Simulation summary

| crystal | symmetry | system | functional | remark | result |
|---|---|---|---|---|---|
| monoclinic NbAg₂Au₈ | No. 12 | - | r²SCAN | - | formation energy -0.06 eV/atom |
| a-Zr₀.₈Ba₀.₂O₁.₁N₀.₄₇/GaN gate stack | - | - | r2SCAN with hybrid band edges | a learned potential made the glass | valence band offset ΔE_v (positive if lower in Zr₀.₈Ba₀.₂O₁.₁N₀.₄₇) -0.146 eV |
| orthorhombic TbErAg2Se4 | Cmm2 | antisite Tb on the Ag sublattice | HSE06 | further charges may be stable; 4f levels left out | (+/2+) CTL above the VBM 1.50 eV; (+/2+) CTL below the CBM 0.32 eV |
| CuPSe4 | C2/c | - | r2SCAN with spin–orbit coupling | The undoped crystal's own electrons and holes change the coefficient by 10 μV/K or more up to 10¹⁸ per cm³ at 600 K and up to 10²⁰ at 900 K, and the second set's often at heavier doping and lower temperature too. Those values, of which some even have their sign reversed, hang on the gap, and on giving electrons and holes the same relaxation time. r2SCAN usually makes a gap too narrow. HSE06 gives these bands a gap of 1.24 eV | 600 K conductivity-to-relaxation-time ratio (undoped) 0.014 ×10¹⁸ per Ω m s; 900 K conductivity-to-relaxation-time ratio (undoped) 0.23 ×10¹⁸ per Ω m s |
| tetragonal CaScGa | No. 129 | - | r²SCAN | - | calcium 3d density of states at the Fermi energy per eV per calcium atom 0.046; scandium 3d density of states at the Fermi energy per eV per scandium atom 0.080; gallium 4s density of states at the Fermi energy per eV per gallium atom 0.001; gallium 4p density of states at the Fermi energy per eV per gallium atom 0.26 |
| MnCoGe | Pnma | - | PBEsol | - | minority-spin electron-phonon coupling constant λ 0.59; λ_tr (minority spin) 0.60 |
| monoclinic ScZrFe | No. 12 | - | r²SCAN | - | average Bader charge of Sc 1.19 e; average Bader charge of Zr 0.53 e; average Bader charge of Fe -1.73 e |
| Cu3(SeO3)2F2 | C2/m | - | r²SCAN | - | first peak position above the first inflection point 1.9 eV |
| orthorhombic Ba₂YFeO₅ | No. 36 | - | r2SCAN+U | - | shortest Fe–O bond length 1.83 Å; shortest Y–O bond length 2.15 Å; shortest Ba–O bond length 2.69 Å |
| tetragonal zinc aluminum selenide | No. 82 | substitutional Si impurity at the Al site (Si(Al)), 2c site at fractional coordinates (0, 0.5, 0.25), growth optimized for forming this defect | r2SCAN with HSE06 band edges | - | ΔE_f(q = +1) with the Fermi energy at the VBM -1.17 eV; ΔE_f(q = -1) with the Fermi energy at the VBM 4.33 eV; ΔE_f(q = -2) with the Fermi energy at the VBM 8.11 eV |
| half-Heusler ScAuSn | F-43m | (110) surface | r²SCAN | - | surface energy σ 1.44 J/m² |
| film of crystalline ZrAlN₂ on a-ZrO₂ | - | - | r2SCAN with HSE06 band edges | a learned potential made the glass; doubtful | barrier height Φ_Bp 4.344 eV |
| tetragonal Ga₂SnS | No. 122 | - | r²SCAN | - | formation energy -0.28 eV/atom |
| trigonal SrMgPt₂Ga₂ | No. 164 | - | r²SCAN | - | bare conduction-electron plasma energy E_p 5.98 eV; lowest of the three principal unscreened plasma energies 2.87 eV; lowest-energy plasmon 13.53 eV; Q_LSP (−ε′/ε″) at 633 nm 0.24; solar absorptance of an opaque sample 36 % |
| Ta₀.₅Nb₁.₅O₅ | No. 15 | configurationally random alloy | HSE06 | - | band gap from the valence band maximum to the conduction band edge near k = (0.17, 0.44, −0.08) 4.28 eV; bandgap to the lowest conduction state at the zone-edge wave vector (0.5, 0.5, 0) 4.29 eV; band gap from the valence band maximum to the conduction band edge near k = (0, 0.56, 0) 4.29 eV; bandgap to the lowest conduction state at the zone-edge wave vector (1, 0, 0) 4.41 eV |
| orthorhombic Fe₅Al₃ | No. 65 | - | r2SCAN with spin–orbit coupling | - | magnetization due to electron spin 1.41 T |